polar orthorhombic HfO2, migration of the boron interstitial, q=+3 / DFT (r2SCAN) / migration barrier (along [0 0 1]): 0.71 eV / upper bound on the migration barrier (within the (0 1 0) plane): 1.39 eV / upper bound on the migration barrier (in all three dimensions): 2.57 eV
H8Mg2Na2Ru (No. 55) / DFT (r2SCAN) / static permittivity: 10
CaCuSi3Sr (No. 69) / DFT (r2SCAN) / volume: 21 Å³/atom
YHSe (P-6m2) / DFT (r2SCAN) (remark: signs depend on the cell's orientation) / second-harmonic coefficient (d22): -10.5 pm/V